DFT results

- MnSbTe2Br (space group P3m1): r2SCAN+rVV10 unit cell volume (Z = 1) 150.1 Å³
- cubic ZnSe: GGA-PBEsol unit-cell volume (Z = 4) 179.0 Å³
- SrCo3Al2 (space group P6/mmm): SevenNet-0 (machine-learned potential) conventional cell volume 96.26 Å³, number of atoms in the cell 6
- Y4MnFeZn2C2 (space group I4/mmm): GGA-PBEsol volume of the unit cell (20 atoms) 350.6 Å³, volume per atom 17.53 Å³
- WCo2Pt (space group P4/mmm): SevenNet-0 (machine-learned potential) unit cell volume (4 atoms) 52.02 Å³
- CaMg3Sb2N6 (space group P1): GGA-PBEsol conventional cell volume 171.7 Å³, number of formula units Z 1, volume per atom 14.31 Å³
- Cu4Sc4Se7S (space group Imm2): r2SCAN meta-GGA unit cell volume 762.0 Å³, number of formula units Z 2, volume per atom 23.81 Å³
- In3Ga2Al2As7 (space group R3m): r2SCAN meta-GGA unit cell volume (hexagonal axes, Z = 3) 1057 Å³
- α-PbO (space group P4/nmm): rev-vdW-DF2 unit cell volume (Z = 2) 81.94 Å³
- Ho2Sn2O7 (space group Fd-3m): r2SCAN meta-GGA cell volume V (Z = 8) 1112 Å³
- VMoN2 (space group P3m1): MACE-MPA-0 (machine-learned potential) cell volume V 75.66 Å³, number of atoms in the cell 8, volume per atom 9.457 Å³
- Sr2Ni7 (space group R-3m): r2SCAN meta-GGA unit cell volume (hexagonal axes) 808.4 Å³, number of atoms in the cell 54